A copper dopant on a palladium site (Cu$_{Pd}$) (next to 6 Au and 6 Pd) in Pd$_5$Au$_6$ (C2/m) (on 1 of 15 sublattice sites) was studied in HSE12, where its density of states within about 0.4 eV of the Fermi energy equals 0.292 states/eV per atom. A silicon dopant on a tin site (Si$_{Sn}$) in ZrNbSn (I4/mmm) (on 1 of 10 sublattice sites) was studied in OFR2, where its density of states within about 0.4 eV of the Fermi energy equals 0.605 states/eV per atom. Within PBEsol, a gold dopant on a zinc site (Au$_{Zn}$) in YZnGa (P6$_3$mc) (on 1 of 8 sublattice sites) is found to have a density of states within about 0.4 eV of the Fermi energy of 0.340 states/eV per atom. ordered ZrSe$_{0.75}$S$_{0.25}$ (I4mm) was studied in vdW-DF3-opt1, where its density of states within about 0.4 eV of the Fermi energy equals 0.616 states/eV per atom and its mixing enthalpy with respect to P4/nmm ZrS and P4/nmm ZrSe equals 13.22 meV/atom. A sodium dopant on a titanium site (Na$_{Ti}$) in TiPd$_2$ (I4/mmm) (on 1 of 9 sublattice sites) was studied in optB88-vdW, where its density of states within about 0.4 eV of the Fermi energy equals 0.665 states/eV per atom. Within rev-vdW-DF2, Ta$_2$Si (I4/mcm) is found to have a density of states within about 0.4 eV of the Fermi energy of 0.601 states/eV per atom. Within r2SCAN+SOC, CaMg$_2$Pd$_2$ (I4/mmm) is found to have a density of states within about 0.4 eV of the Fermi energy of 0.356 states/eV per atom. Within PBEsol, a neutral palladium-on-copper antisite (Pd$_{Cu}$) (next to 6 Cu and 8 Pd) in Pd$_6$Cu$_5$Ge (Immm) (24 atoms per supercell) is found to have a density of states within about 0.4 eV of the Fermi energy of 0.349 states/eV per atom.